Simulation summary

formula  symmetry  case  theory  remark  result  lab value
trigonal strontium lanthanum palladium phosphide SrLaPd2P2  P-3m1  -  vdW-DF3-opt2  -  volume 21.3 Å³ per atom  -
monoclinic bismuth indium sulfide BiIn3S4  Cc  -  r²SCAN+rVV10 shifted to the HSE06 gap  -  refractive index at 589 nm (at 4° from a) 3.43; refractive index at 589 nm (nearly perpendicular to the ab plane) 3.90; refractive index at 589 nm (along b) 4.09  -
Sc2Ni12Si7  P-3  -  r2SCAN  -  field gradient Vzz (Sc) -1.82 ×10²¹ V/m²; field gradient's asymmetry (Sc) 0.00; quadrupole coupling size (Sc) 9.67 MHz; highest NQR line (Sc) 2.07 MHz  -
VRu2Si  P42/mmc  -  MS2  doubtful: it includes the strain energy of another functional's geometry  energy of formation -0.54 eV per atom  -
tetragonal magnesium zinc manganese oxide Mg14ZnMnO16  P4/mmm  -  r²SCAN+U  -  largest spin moment within a sphere 4.15 μB  -
cubic ZnS(100) on top of SnO(001)  -  -  r²SCAN+rVV10 with HSE06 band edges  -  valence offset (film less substrate) -0.914 eV; conduction offset (film less substrate) 2.25 eV  -
monoclinic AgHg3As2Cl3  C2/c  -  r²SCAN+rVV10  -  mean Bader charge (Ag) 0.57 e; mean Bader charge (Hg) 0.41 e; mean Bader charge (As) 0.04 e; mean Bader charge (Cl) -0.63 e  -
monoclinic barium strontium calcium oxide Ba3Sr2CaO6  C2  -  MACE-MPA-0+D3(BJ) (machine-learned potential)  -  volume 18.6 Å³ per atom  -
Co2Al9  P21/c  -  r2SCAN  -  resistivity at 300 K 28.0 μΩ cm  -
CuIn2PuO8  P-1  -  r²SCAN+U  -  mean Bader basin volume (Cu) 9.6 Å³; mean Bader basin volume (In) 12.0 Å³; mean Bader basin volume (Pu) 13.0 Å³; mean Bader basin volume (O) 13.2 Å³  -
orthorhombic LaAt3  Cmcm  -  rev-vdW-DF2  without LO-TO splitting  top optical phonon 133 cm⁻¹  -
tetragonal rubidium sodium selenide RbNaSe  P4/nmm  -  PET-OMat-S (machine-learned potential)  -  lowest optical phonon at the zone centre (negative if imaginary) 59.24 cm⁻¹  -
ScMn4Al8  I4/mmm  -  r2SCAN  -  reflectance (450 nm) 52 %; reflectance (550 nm) 54 %; reflectance (633 nm) 57 %; reflectance (650 nm) 57 %  -
monoclinic Cu2In2SeS3  C2  -  HSE06 + spin-orbit coupling  -  undoped Seebeck coefficient with scattering by density of states (600 K) -889 μV/K; undoped Seebeck coefficient with scattering by density of states (900 K) -579 μV/K  -
orthorhombic Sr2GeSe2S2  Ama2  -  r²SCAN+rVV10  -  mean Bader basin volume (Sr) 19.6 Å³; mean Bader basin volume (Ge) 13.8 Å³; mean Bader basin volume (Se) 36.4 Å³; mean Bader basin volume (S) 30.5 Å³  -
BaCaZn2Sn2  Imm2  at 1 GPa  r2SCAN  -  volume 28.0 Å³ per atom  -
monoclinic tantalum vanadium nitride TaV2N  C2/m  -  r2SCAN  -  calculated band gap 0.00 eV  -
hexagonal strontium silver phosphide SrAgP (0001)  P6_3/mmc  outermost layer half a plane of Sr, subsurface AgP  r2SCAN  The ionisation energy lies outside the usual range, so it may be wrong  tensile surface stress averaged over directions 0.1 N/m  -
Cs2NaScSb2  Ibam  -  r²SCAN+rVV10  -  bulk modulus 20 GPa  -
L12 MgAg3  Pm-3m  -  r2SCAN  -  highest phonon energy 27 meV  -
tetragonal neodymium manganese silicide NdMn2Si2  I4/mmm  -  r2SCAN  4f levels left out  calculated band gap 0.00 eV  -
Sr2ZnO3  Pnma  -  r2SCAN  -  field gradient Vzz (Zn) 1.78 ×10²¹ V/m²; field gradient's asymmetry (Zn) 0.57; quadrupole coupling size (Zn) 5.26 MHz; highest NQR line (Zn) 1.49 MHz  -
monoclinic Li2HPO3·H2O  P2_1/c  H vacancy, on the 4e position, fractional coordinates 0.08, 0.74, 0.25  HSE06  -  transition level above valence band (+1/0) 1.24 eV; transition level below conduction band (+1/0) 6.67 eV; transition level above valence band (0/-1) 2.36 eV; transition level below conduction band (0/-1) 5.55 eV  -
Mg2Ga6Sn  Imm2  -  r2SCAN  -  mean Bader charge (Mg) 1.56 e; mean Bader charge (Ga) -0.55 e; mean Bader charge (Sn) 0.16 e  -
ZnIn2Se4(100)/BaZrO3(100) stack  -  -  r²SCAN+rVV10  -  work of separation 0.300 J/m²; shortest distance across 3.00 Å; interface dipole 0.994 eV  -
monoclinic Na2In2SiSe6  Cc  -  HSE06  -  calculated least direct gap 2.68 eV; calculated band gap with spin-orbit coupling 2.61 eV  -
CaLaPd  P21/c  -  r2SCAN  -  mean Bader charge (Ca) 1.19 e; mean Bader charge (La) 0.62 e; mean Bader charge (Pd) -1.81 e  -
tetragonal barium copper sulfide fluoride (BaCuSF)  P4/nmm  N substituting for S, growth conditions giving the lowest defect formation energy  r²SCAN with HSE06 band edges  -  formation energy with Fermi level in mid gap 3.63 eV  -
rhombohedral La-Mg-Ru compound La2Mg16Ru  R3m  -  r2SCAN  -  mean Bader charge (La) 1.11 e; mean Bader charge (Ru) -3.46 e  -
monoclinic calcium cerium titanium oxide Ca3CeTi4O12  Pm  -  r²SCAN+U  -  states at the Fermi level per eV per atom of its element (Ca 3d) 0.013; states at the Fermi level per eV per atom of its element (Ce 5d) 0.025; states at the Fermi level per eV per atom of its element (Ce 4f) 0.032; states at the Fermi level per eV per atom of its element (Ti 3d) 0.68; states at the Fermi level per eV per atom of its element (O 2p) 0.020  -
Fe2B  I4/mcm  -1.2% biaxial strain in the (001) plane  PBEsol+DMFT  -  calculated band gap 0.00 eV  unstrained Fe2B (I4/mcm): band gap 0 eV (a metal, no gap)
Fe3Al(110)/Au(110) stack  -  -  r²SCAN+rVV10  -  work of separation 3.35 J/m²; shortest distance across 2.62 Å; contact potential -0.245 eV  -